First-principles data

titanium disilicide (021) (Cmcm) on top of orthorhombic germanium selenide (100) was studied in r2SCAN+rVV10 (remark: this method failed a lab check: work of separation), where its separation work equals 0.75 J/m^2.